First-principles data

| Compound | Symmetry | Functional | Result |
|---|---|---|---|
| Ti₅Zn₃ | P4/mmm | r2SCAN meta-GGA | interband imaginary permittivity ε″ at 3 eV 12; interband imaginary permittivity ε″ at 5 eV 5.7 |
| Ga₁₂PoS₁₁ | P3m1 | HSE06+D3 | magnetic moment 0.0 μ_B/atom |
| SrIrCuGa | R3m | r2SCAN meta-GGA | plasma frequency 4.57 eV; root-mean-square Fermi velocity 6.04 ×10⁵ m/s; product of resistivity and mean free path 15.7 ×10⁻¹⁶ Ω m²; smallest intraband plasma frequency 2.54 eV; plasma frequency along the direction where it is highest 5.30 eV; product of resistivity and electron mean free path along the most favourable axis 12.1 ×10⁻¹⁶ Ω m² |
| Cs₄TeI₂ | Cmmm | r2SCAN meta-GGA | electronic contribution to the dielectric constant from r2SCAN 2.71 |